Calculated properties

Q: What does DFT-r2SCAN give for the (10-10) Nb2SnC MAX phase surface (Sn (out of Nb2Sn) termination above 2 Nb (out of Nb2Sn) and 2 C)?
A: The isotropic surface stress f (tensile positive) is 1.7 N/m.

Task: estimate the DFT-HSE06 result for a vacancy on the Zn sublattice (VZn) in orthorhombic Sr2ZnPdO5 (Cmc21, no. 36).
Answer: (+1/+2) thermodynamic transition level above the valence band edge 0.26 eV, (+1/+2) thermodynamic transition level below the conduction band edge 1.65 eV, (0/+1) thermodynamic transition level above the valence band edge 0.46 eV, (0/+1) thermodynamic transition level below the conduction band edge 1.46 eV, (-1/0) thermodynamic transition level above the valence band edge 1.08 eV and (-1/0) thermodynamic transition level below the conduction band edge 0.84 eV

Q: What does DFT-HSE06 give for Ga on Nb's site in Sr2GaNbO6 (I4/m)?
A: The (-2/-1) thermodynamic transition level above the valence band edge is 0.83 eV and the (-2/-1) thermodynamic transition level below the conduction band edge is 4.13 eV.

Q: What does DFT-r2SCAN give for monoclinic DyHoTm2N4 (P2/m, no. 10)?
A: The m*_DOS (electrons) is 0.56 mₑ, the effective density of states in the conduction band at 300 K is 1e+19 per cm³, the E_CB2 − E_CB1 is 0.00 eV, the m_h* is 0.47 mₑ, the hole DOS mass m_dh is 1.1 mₑ and the hole effective density of states (Nv) at 300 K is 2.9e+19 per cm³.

Task: estimate the r2SCAN+rVV10 with HSE06 band edges result for F on S's site in Cd4Te3S (Pmm2) (in the growth that favours it most).
Answer: charge-state +1 formation energy (E_F at the VB maximum) 0.30 eV, charge-state 0 formation energy (E_F at the VB maximum) 1.49 eV and charge-state -1 formation energy (E_F at the VB maximum) 2.31 eV

Task: estimate the DFT-r2SCAN result for tetragonal Sr3YZn4 (P4/mmm, no. 123).
Answer: hyperbolic bandwidth 0.00 eV and average interband dielectric loss factor ε″ over the 800–2500 nm band 36

Task: estimate the DFT-HSE06 result for tetragonal Hf5Mn4Cu (P4/mmm, no. 123) ([110] axis strained uniaxially by -1.2%).
Answer: magnetic moment 0.46 μB per atom

Q: What does DFT-r2SCAN give for tetragonal TiZnGa2 (P4/mmm, no. 123)?
A: The Ti 3d partial density of states at the Fermi level per eV per Ti atom is 0.70, the Zn 3d partial density of states at the Fermi level per eV per Zn atom is 0.010, the Ga 4s partial density of states at the Fermi level per eV per Ga atom is 0.016 and the Ga 4p partial density of states at the Fermi level per eV per Ga atom is 0.11.

Q: What does DD-r2SCANH give for tetragonal BaSrCu2S2F2 (P4mm, no. 99)?
A: The calculated minimum direct band gap is 3.483 eV.

Q: What does r2SCAN+rVV10 give for monoclinic Nb2NiTe2Se4 (C2/m, no. 12)?
A: The calculated energy band gap is 0.00 eV.

Q: What does r2SCAN+rVV10 give for monoclinic Re2OF8 (C2/m, no. 12)?
A: The m*_DOS (electrons) is 17 mₑ, the effective density of states in the conduction band at 300 K is 1.7e+21 per cm³, the E_CB2 − E_CB1 is 0.63 eV, the m_h* is 2.6 mₑ, the hole DOS mass m_dh is 12 mₑ and the hole effective density of states (Nv) at 300 K is 9.8e+20 per cm³.

Task: estimate the DFT-r2SCAN result for trigonal Mn4Ge2CN (P-3m1, no. 164).
Answer: worst-axis ρ_0λ 25.7 ×10⁻¹⁶ Ω m²

Q: What does HSE06 + SOC give for electrons in monoclinic SnGeTe2 (Pm, no. 6)?
A: The maximum power factor per unit relaxation time (PF/τ) for Seebeck magnitudes ≥ 100 μV/K at 300 K is 2.0 ×10¹⁰ W/(m K² s) and the maximum power factor per unit relaxation time (PF/τ) for Seebeck magnitudes ≥ 100 μV/K at 600 K is 40 ×10¹⁰ W/(m K² s).

Task: estimate the DFT-r2SCAN result for CuAu5 (P-62m).
Answer: smallest gold–gold separation d_min 2.79 Å and shortest Cu–Au distance 2.86 Å

Task: estimate the r2SCAN+rVV10 result for rhombohedral Rb4LaNd3Se8 (R-3m, no. 166).
Answer: hole effective mass in the ab plane 0.61 mₑ and hole eff. mass (c direction) 3.2 mₑ

Task: estimate the MS1 result for CrVO4-type GaPO4.
Answer: formation enthalpy -2.16 eV/atom
As measured, GaPO4 (trigonal, P3121) has a formation enthalpy of -1413 kJ/mol.

Q: What does DFT-PBEsol give for cubic ZrIrZnIn (F-43m, no. 216) ([110] axis strained uniaxially by +1%)?
A: The cell volume per atom is 17.0 Å³ per atom.

Task: estimate the DFT-HSE06 result for cubic ReO3 (Pm-3m, no. 221) ([111] axis strained uniaxially by +1%).
Answer: mean density of states in a window of roughly ±0.2 eV centred on E_F 0.174 states/eV per atom and Fermi-surface average of v_F 10.83 10⁵ m/s

Q: What does DFT-r2SCAN give for hexagonal Mg2WMoN4 (P-6m2, no. 187)?
A: The energy above the ground-state hull is 0.0 meV per atom, the cohesive energy of the solid is 5.59 eV/atom, the volumetric mass density is 8.26 g/cc and the formation energy per atom including spin-orbit coupling is -1.061 eV/atom.

Q: What does DFT-r2SCAN give for W58Cu25Fe17 metallic glass (at.%) (remark: a learned potential made the glass; some cells are partly ordered)?
A: The harmonic specific heat at 500 K is 0.185 J g⁻¹ K⁻¹ and the harmonic specific heat at 600 K is 0.186 J g⁻¹ K⁻¹.

Q: What does r2SCAN+rVV10 give for rhombohedral AcBrClF (R3m, no. 160) (temperature: 600 K)?
A: The Λ_median of heat-carrying phonons is 8.6 nm, the v_median of heat-carrying phonons is 2.2 km s⁻¹ and the median heat-carrier lifetime is 3.1 ps.

Task: estimate the r2SCAN+rVV10 result for AgTe2 (Pa-3).
Answer: reflectance dip wavelength 410 nm and R_min at the reflectivity dip 28 %

Task: estimate the Boltzmann equation in the hybrid HSE06 result for LiPtAsO5 (P-1) (temperature: 300).
Answer: average lattice thermal conductivity at 300 K from the Boltzmann transport equation (HSE06) 27.49 W m-1 K-1, HSE06 lattice thermal conductivity along the least conductive direction at 300 K 3.14 W m-1 K-1, lattice thermal conductivity anisotropy κ_max/κ_min at 300 K (HSE06) 16.1, HSE06 average phonon linewidth-to-frequency ratio at 300 K 1.1 % and ratio of coherences' conductivity κ_C to total lattice thermal conductivity at 300 K (Boltzmann equation, HSE06) 0.98 %

Q: What does DFT-HSE06 give for Li4NI (R-3m) (on the lattice of Li4NBr)?
A: The calculated minimum direct band gap is 3.168 eV.